| Compound | Space group | System | experiment | Method | Remark | Result |
|---|---|---|---|---|---|---|
| NiPdRh2 | P4/mmm | - | - | r2SCAN meta-GGA | - | unscreened plasma energy of free electrons 7.19 eV; least unscreened plasma energy over polarisations 6.64 eV; lowest plasmon 8.32 eV; plasmonic quality −ε1/ε2 at 633 nm 0.82; sunlight absorbed by an opaque piece 23 %; daylight through a 10 nm film 15 % |
| BaZrO3 (110) (Pm-3m) grown on Ni (110) (Fm-3m) | - | - | - | r2SCAN+rVV10 | an idealized interface; this method failed its lab check | inverse interface capacitance with frozen ions -1.7 m²/F; added equivalent oxide thickness with frozen ions -0.6 Å |
| Ni2Rh2Si4Y3 | Immm | - | - | r2SCAN meta-GGA | - | mean Bader charge (Y) 1.76 e; mean Bader charge (Ni) -1.03 e; mean Bader charge (Rh) -1.08 e; mean Bader charge (Si) -0.26 e |
| Ba4Sn3O10 | I4/mmm | Ba vacancy, site 4e at 0 0 0.3 | - | HSE06 hybrid DFT | further charges may be stable | transition level above valence band (+2/-1) 0.52 eV; transition level below conduction band (+2/-1) 2.61 eV; transition level above valence band (-1/-2) 0.78 eV; transition level below conduction band (-1/-2) 2.35 eV |
| ordered Sr0.2Ca0.8S | C2/m | - | - | HSE12 | - | calculated widest gap near the Fermi level 3.848 eV; calculated gap between filled and empty levels 3.848 eV |
| BiCoGa2La | P4/mmm | - | - | vdW-DF | - | density of states within about 0.4 eV of the Fermi level 0.754 states/eV per atom; shear modulus (Hill average) 21.56 GPa; Young's modulus (Hill average) 56.87 GPa; elastic constant C11 114.4 GPa; elastic constant C12 36.99 GPa; elastic constant C13 23.62 GPa |
| AgAl2Te3Br | Cm | - | - | r2SCAN+rVV10 | - | electron effective mass 0.39 electron masses |
| InP | - | (110) thin film, approximately 10 Å thick | - | HSE06 hybrid DFT | - | calculated band gap 1.67 eV |
| Ge2S3SnTe | Cm | - | - | DFT-LDA | - | density of states within about 0.4 eV of the Fermi level 0.334 states/eV per atom |
| GeLiO4Rh | Imma | - | - | r2SCAN meta-GGA | - | gap slope with pressure 8.5 meV/GPa; calculated gap slope with log volume -1.25 eV; calculated least direct gap slope with log volume -0.75 eV; hydrostatic bulk modulus 147 GPa |
| Mg2SeI2 | R-3m | sheet, 1 layer | - | r2SCAN+D3(BJ) | - | cleavage energy 0.22 J/m² |
| As2CaGa2 | R-3m | oxygen at the arsenic position (O_As) | - | HSE06 hybrid DFT | - | transition level above valence band (0/-1) 0.00 eV; transition level below conduction band (0/-1) 0.40 eV; transition level above valence band (-1/-2) 0.02 eV; transition level below conduction band (-1/-2) 0.37 eV; transition level above valence band (-2/-3) 0.05 eV; transition level below conduction band (-2/-3) 0.34 eV |
| polar orthorhombic HfO2 | Pca21 | migration of the silicon interstitial, +4 charge state | - | r2SCAN meta-GGA | - | migration barrier (along [0 0 1]) 1.78 eV; upper bound on the migration barrier (within the (0 1 0) plane) 2.40 eV; upper bound on the migration barrier (in all three dimensions) 3.65 eV |
| ordered CdTe0.2Se0.8 | I-4m2 | - | - | the study of doping limits (r2SCAN+rVV10, against HSE06's band edges) | - | n-type doping limit below the conduction-band bottom -0.73 eV; p-type doping limit above the valence-band top -0.14 eV |
| ZrRu (100) (Pm-3m) grown on TiTc (100) (Pm-3m) | - | - | - | r2SCAN+rVV10 | - | work of separation 4.73 J/m²; shortest distance across 2.37 Å; contact potential -0.22 eV |
| S2Zr | P63mc | for T = 300 K | - | r2SCAN+rVV10 | - | frequency below which heat is carried (50%) 53 cm-1; frequency below which heat is carried (90%) 150 cm-1 |
| O4SSr | Cmcm | - | O4SSr (celestine): refractive index 1.624 (at 589 nm, orthorhombic); O4SSr (orthorhombic): refractive index 1.622 (single value listed) | r2SCAN shifted to the HSE06 gap | - | refractive index at 589 nm (along a) 1.59; refractive index at 589 nm (along b) 1.62; refractive index at 589 nm (along c) 1.59 |
| As4MgRh6 | P-6m2 | - | - | r2SCAN meta-GGA | - | vibrational free energy (50 K) 30 meV/atom; vibrational free energy (100 K) 26 meV/atom; vibrational free energy (200 K) 8 meV/atom; vibrational free energy (298 K) -22 meV/atom; vibrational free energy (600 K) -156 meV/atom; vibrational free energy (1000 K) -394 meV/atom |
| AsCo3Ge2(011) surface | Pnma | slab: large | - | r2SCAN meta-GGA | - | adsorption energy of H by r2SCAN -0.11 eV |
| KZrF5 | P-1 | - | - | HSE06 hybrid DFT | - | calculated least direct gap 8.10 eV; calculated band gap with spin-orbit coupling 8.10 eV |
| AlAsNiSe | R3m | using the ZnAlAsSe cell parameters | - | DFT (PBEsol) | doubtful | magnetic moment 0.04 μB per atom |
| amorphous Mg0.8Ti0.2O1.2 on GaN | - | - | - | r2SCAN meta-GGA | a learned potential made the glass | insulator density 3.196 g/cm³; insulator's optical permittivity 3.314 |
| AlCs2O12U3 | R-3m | - | - | r2SCAN meta-GGA | - | calculated band gap 0.00 eV |
| AsK3P2 | C2/c | uniaxially strained by +0.8% along [100] | - | DFT (PBEsol) | - | lattice constant a 9.722 Å; lattice constant b 9.736 Å; density 2.188 g/cm³; mean distance to the nearest neighbour 2.729 Å; shortest distance from K to its first shell of neighbours 3.221 Å; mean transverse strain -0.381 % |